First-principles data

1. Ti4IrRh [P4/mmm]: r2SCAN+D3(BJ)-ATM+SOC cell volume V 90.51 Å³, number of formula units Z 1
2. beta-lead monoxide: r2SCAN meta-GGA volume of the unit cell 164.1 Å³, number of atoms in the cell 8
3. ZrIr2SiGe [I4mm, #107]: DFT (PBEsol) cell volume (Z = 6) 476.1 Å³
4. TiIn2Sn [Pmma]: r2SCAN meta-GGA volume of the conventional unit cell (32 atoms) 730.6 Å³, volume per atom 22.83 Å³